At the r2SCAN level, Al4 In1 Rh5 (P4/mmm) shows a C_abs/V of a small sphere in water (400–700 nm) of 19 μm²/μm³ and a C_abs/V of a small sphere in water (700–1350 nm) of 6.0 μm²/μm³. According to r²SCAN+D3(BJ), As1 Ca1 Li1 (P-6m2) has an atomic volume of 21 Å³/atom. At the HSE06 level, Mg3 S3 Te1 Zn1 (R3m) (on the lattice of Cd3ZnS3Te) shows a frequency of the lowest Γ-point optical mode (negative values denote imaginary frequencies) of 85.02 cm⁻¹. According to r²SCAN+rVV10, amorphous Sb34In11Te55 (remark: a learned potential made the glass; this method failed its lab check; its conductivities tend to be low) has a κ_AF at 600 K of 0.160 W/m·K. At the r2SCAN level, Ca1 O6 W1 Zr1 (P-31c) shows a cohesive energy with SOC of 6.64 eV atom⁻¹. According to r²SCAN shifted to the HSE06 gap, Ba3 H5 I1 (Cmcm) has a direct-transition absorption onset at α = 1 × 10⁴ cm⁻¹ of 3.77 eV, a calculated absorption onset relative to the band gap of 0.30 eV, a direct-transition absorption onset at α = 10 × 10⁴ cm⁻¹ of 4.14 eV, a direct optical absorption coefficient α at λ = 589 nm of 0.00 per μm and an ideal solar cell efficiency for a 0.5 μm thick absorber with direct absorption only of 0.4 %. According to r2SCAN, Na_i in melt-quenched amorphous O0.6667Ti0.3333 (mean over sites, Fermi level at the valence band's top, against bcc Na) (remark: the same calculation in HSE06 failed its lab check; a learned potential made the glass) has a defect formation enthalpy in charge state +1 of -4.25 eV and a defect formation enthalpy in charge state 0 of -1.41 eV. According to r²SCAN+rVV10, melt-quenched amorphous Si–B–C–H (37 at.% Si, 18 at.% B, 5 at.% C and 40 at.% H, density 1.777 g/cm³) (remark: a learned potential made the glass; the alloy has partly unmixed) has a harmonic vibrational heat capacity per unit mass at 100 K of 0.380 J/(g K), a harmonic vibrational heat capacity per unit mass at 150 K of 0.579 J/(g K), a harmonic vibrational heat capacity per unit mass at 200 K of 0.749 J/(g K), a harmonic vibrational heat capacity per unit mass at 250 K of 0.890 J/(g K), a harmonic vibrational heat capacity per unit mass at 300 K of 1.01 J/(g K) and a harmonic vibrational heat capacity per unit mass at 400 K of 1.18 J/(g K). According to r2SCAN, As1 Pd8 Sb2 (C2/m) has an average imaginary part of the interband relative permittivity (800–2500 nm) of 38. At the HSE06 level, Ru_Y in yttrium aluminum garnet (Y3Al5O12) shows a ZPL (h⁺ capture at q = -1) of 3.75 eV, a reorganisation energy λ for hole capture by a centre of charge -1 of 1.35 eV, a mean energy of the phonons coupled to hole capture by a centre of charge -1 of 55 meV, a lower bound on the electron–phonon coupling strength (Huang–Rhys S) for hole capture at defect charge -1 of 24.6, a classical barrier ΔE_b for non-radiative hole capture in the -1 charge state of 1.06 eV and a luminescence band maximum for radiative capture of a hole by the defect with charge -1 of 2.40 eV. According to r²SCAN with HSE06 band edges, Li_Mg in CaIrO3-type MgGeO3 (in the growth that favours it most) (remark: further charges may be stable) has a formation energy at the VBM for charge state 0 of 1.02 eV and a formation energy at the VBM for charge state -1 of 2.36 eV. According to PBEsol, Br6 Ga1 Ti1 (R-3) has a near-Fermi-level density of states (DOS, window half-width ≈ 0.2 eV) of 0.308 states/eV per atom. At the r²SCAN with HSE06 band edges level, RhIn/AlGaN2(10-10) (remark: this method failed its lab check) shows an E_c − E_F at the interface of 2.43 eV and an E_F − E_v at the interface of 1.76 eV. According to r2SCAN, Cu2 Mn1 S4 Tl1 (I-42m) has a magnetic moment of 0.5 μ_B/atom. At the MACE-MPA-0 (machine-learned potential) level, Mo3 Ru2 V6 Zn1 (Immm) shows a frequency of the lowest Γ-point optical mode (negative values denote imaginary frequencies) of 131.0 cm⁻¹. At the r²SCAN with HSE06 band edges level, Cl_O in O4 Ti1 Zr1 (P2/c) (site 4g at 0.24 0.08 0.59) (remark: further charges may be stable) shows a charge-state transition level (+1/0) referenced to the VBM of 4.08 eV and a charge-state transition level (+1/0) under the CBM of 0.67 eV. At the r²SCAN+rVV10 level, In2 S2 Te2 Zn1 (P1) shows a stiffness matrix element C24 of 9.8 GPa, a stiffness matrix element C25 of 0.0 GPa, a stiffness matrix element C26 of 0.1 GPa, a stiffness matrix element C34 of 10.0 GPa, a stiffness matrix element C35 of 0.2 GPa and a stiffness matrix element C36 of 0.2 GPa. At the r²SCAN+rVV10 level, La3CuSnSe7 (P63) shows a phonon contribution to the Helmholtz free energy (T = 50 K) of 23 meV per atom, a phonon contribution to the Helmholtz free energy (T = 100 K) of 18 meV per atom, a phonon contribution to the Helmholtz free energy (T = 200 K) of -7 meV per atom, a phonon contribution to the Helmholtz free energy (T = 298 K) of -43 meV per atom, a phonon contribution to the Helmholtz free energy (T = 600 K) of -198 meV per atom and a phonon contribution to the Helmholtz free energy (T = 1000 K) of -463 meV per atom. At the r²SCAN+rVV10 level, Br4 Pu1 Sr1 (R-3m) shows a hull distance of 20 meV per atom, a crystal binding energy relative to isolated atoms of 4.03 eV atom⁻¹, a D_calc of 5.58 g cm⁻³ and a formation energy E_f calculated with spin–orbit coupling (SOC) of -2.033 eV atom⁻¹. At the r2SCAN level, Mo4 Ti3 V1 (Immm) shows a DOS at E_F of 1.16 per eV per atom. At the r²SCAN+rVV10 with HSE06 band edges level, Br on Se's site in rock-salt SrSe (Fm-3m) (remark: further charges may be stable) shows a charge-state transition level (+1/0) referenced to the VBM of 3.02 eV and a charge-state transition level (+1/0) under the CBM of 0.05 eV. At the HSE06 level, RaC2O4·H2O (C2/m) shows a calculated electronic band gap of 4.9 eV. At the r2SCAN level, HfZr3Se6 (C2/m) shows an electronic density of states N(E_F) with SO coupling of 0.48 per eV per atom. According to r²SCAN+rVV10, C2H12N2O16S3U2 (P1) has a conduction-band density-of-states effective mass of 28 m₀, an electron effective density of states (Nc) at 300 K of 3.8e+21 per cm³, an energy offset of the second conduction band from the first of 0.01 eV, a m_h of 47 m₀, an intralayer hole effective mass of 45 m₀ and a hole DOS mass m_dh of 11 m₀.